r²SCAN+DMFT at 600 K with U = 9 eV, J = 0.95 eV, a fixed double counting and no 4f levels on trivalent Ce predicts that CeFe2Al8 (Pbam) (u: 9.0, j: 0.95, double counting: fixed, bands: r2scan, kelvin: 600, wavelength: 5000) has a PM-phase bandgap Eg in the DMFT calculation of optical spectra of 0.0 eV, a R(5000 nm) from DMFT of 77 %, a DMFT absorption coefficient at 5000 nm of 19.6 per μm, a ratio of DMFT to DFT optical spectral weight up to 0.5 eV of 97 %, a DMFT solar absorptance of a flat metal surface of 43.2 % and a DMFT-calculated visible light transmission (VLT) through a 10 nm metal layer of 19 %.
r²SCAN with HSE06 band edges gives Mg on Al's site in θ-Al2O3 (C2/m) (site 4i at 0.34 0 0.18) (remark: further charges may be stable) an acceptor ionization energy (-1/0) of 1.45 eV and an Ec − ε(-1/0) of 5.11 eV. Experiment gives Al2O3 (phase not stated) a defect level above the valence band of 0.7 eV (for Mg, acceptor on Al site, hole release energy).
DFT-PBEsol gives Mo2Co3Ni3 (P-6m2) a cell volume per atom of 11 Å^3/atom.
HLE17 predicts that CsCl3 (R-3m) (remark: doubtful) has a directional harmonic mean hole mass ⟨1/mh*⟩⁻¹ of 3.229 m_0.
r²SCAN+rVV10 predicts that TbFe(CN)6·4H2O (Cmcm) has an avg. Bader charge (Tb) of 2.32 e, an avg. Bader charge (Fe) of 1.22 e, an avg. Bader charge (C) of 0.88 e, an avg. Bader charge (O) of -1.25 e, an avg. Bader charge (N) of -1.48 e and an avg. Bader charge (H) of 0.63 e.
r²SCAN+rVV10 with HSE06 band edges gives In (101) [I4/mmm] deposited on RbMnF3 (111) [Pm-3m] (remark: this method failed a lab check: a barrier's change between two metals on one substrate) an Ec − EF at the interface of 2.67 eV and an EF − Ev at the interface of 2.82 eV.
DFT-r2SCAN gives Ag2HgO2 (P43212) a modulus of rigidity of 14.1 GPa, a Young's modulus of 38.9 GPa, a Poisson's ratio of 0.38, a D_calc of 9.19 g/cm3, a B of 49.3 GPa and a universal anisotropy of 0.68.
DFT-r2SCAN predicts that NaGaSiS4 (Cmcm) has a hull distance of 40 meV/atom, a crystal binding energy relative to isolated atoms of 3.88 eV per atom and a D_calc of 2.65 g/cm3.
DFT-PBEsol gives Ti4InGeN2 (P-6m2) a cell volume per atom of 13 Å^3/atom.
r²SCAN+U predicts that K2LiNpBr6 (P21/c) has a hull distance of 30 meV/atom and a D_calc of 4.10 g/cm3.
DFT-HSE06 gives Na2WS4 (I-42m) a calculated minimum direct band gap of 2.05 eV, a calculated electronic band gap Eg with SOC included of 2.05 eV and a calculated min. direct gap (incl. SOC) of 2.05 eV.
r²SCAN+U predicts that Mn2PuO6 (Pnnm) has a Mn 3d orbital occupancy per atom of 4.9, a mean energy of the filled manganese 3d states measured from the valence band edge of -4.00 eV, a Pu 6d orbital occupancy per atom of 1.5, a mean energy of the filled plutonium 6d states measured from the valence band edge of -4.92 eV, a Pu 5f orbital occupancy per atom of 4.8 and a mean energy of the filled plutonium 5f states measured from the valence band edge of -2.50 eV.
DFT-PBEsol gives ZrCuSiAs-type CeCuOSe (P4/nmm) (on the lattice of CeCuOTe) a lowest zone-centre optic mode frequency (negative when imaginary) of 38.74 cm^-1.
Boltzmann equation in r²SCAN+rVV10 gives InGeAs (Imm2) a fraction of the phonon thermal conductivity carried by interband tunneling at 300 K (r2SCAN BTE) of 0.43 % and a mean phonon Γ/ω at 300 K (r2SCAN BTE) of 0.85 %.
DFT-r2SCAN predicts that a SrCaZnAsP(100) slab (Cmc21) (SrCaZnAsP termination above SrCaZnAsP) has a scalar surface stress ½ Tr f (positive if tensile) of -0.2 N/m.
DFT-r2SCAN gives La3Ni2Sn2 (Immm) an electric field gradient (EFG) Vzz at nickel nuclei of -4.33 ×10²¹ V/m², a Ni-site field-gradient asymmetry parameter of 0.32, a size of the Ni NMR quadrupolar coupling CQ of 17.0 MHz, a highest Ni NQR frequency of 8.63 MHz, an electric field gradient (EFG) Vzz at tin nuclei of -7.90 ×10²¹ V/m² and a Sn-site field-gradient asymmetry parameter of 0.28.
DFT-r2SCAN predicts that Y4PdC2 (Cmcm) has an intraband plasma frequency of 1.82 eV, an RMS Fermi velocity of 1.97 ×10⁵ m/s, a ρλ of 34.4 ×10⁻¹⁶ Ω m², a lowest plasma frequency ωp of 1.44 eV, a Drude plasma energy (maximum over directions) of 2.26 eV and a ρλ product along the best axis of 24.9 ×10⁻¹⁶ Ω m².
DFT-r2SCAN predicts that Sr16Ru15O48 (P-1) has a K0 of 169 GPa.
r²SCAN+rVV10 gives Eu4As2O (I4/mmm) an As 4p orbital occupancy per atom of 3.8, an occupied As 4p band center relative to the Fermi level of -2.64 eV, an O 2p orbital occupancy per atom of 4.7 and an occupied O 2p band center relative to the Fermi level of -5.18 eV.
PBEsol+DMFT predicts that VFe2Ge (I4/mmm) has a largest long-lived d-shell local moment in the paramagnetic state of 0.566 μ_B, an instantaneous d-shell moment (maximum over sites) of 1.756 μ_B and a mass enhancement m*/m of 1.879.
DFT-r2SCAN gives Y3GeTe2 (I4/mmm) a cell volume per atom of 28 Å^3/atom.
r²SCAN + SOC predicts that YSbS3 (P21/m) (remark: The undoped crystal's own electrons and holes change the coefficient by 10 μV/K or more up to 10¹⁸ per cm³ at 900 K, and the second set's often at heavier doping and lower temperature too. Those values hang on the gap, and on giving electrons and holes the same relaxation time. r2SCAN usually makes a gap too narrow. HSE06 gives these bands a gap of 1.36 eV) has an undoped Seebeck coefficient along the best-conducting direction at 600 K of -397 μV/K, an undoped Seebeck coefficient along the best-conducting direction at 900 K of -251 μV/K, a S (undoped, second-best conducting axis, 600 K) of 779 μV/K, a S (undoped, second-best conducting axis, 900 K) of 468 μV/K, a Seebeck coefficient α without doping (third most conductive axis, T = 600 K) of 273 μV/K and a Seebeck coefficient α without doping (third most conductive axis, T = 900 K) of 222 μV/K.
DFT-HSE06 gives Sn on Zn's site in ilmenite-type ZnSnO3 (R-3) (remark: further charges may be stable) an ε(+1/+2) − Ev of 3.29 eV, an Ec − ε(+1/+2) of 0.07 eV, an ε(0/+1) − Ev of 3.34 eV and a donor ionization energy (0/+1) of 0.02 eV.
DFT-r2SCAN gives Mg2Rh (Cmcm) a L* of 80, an a* of 2, a CIE b* of 9 and a colour coordinate C* (CIELAB) of 10.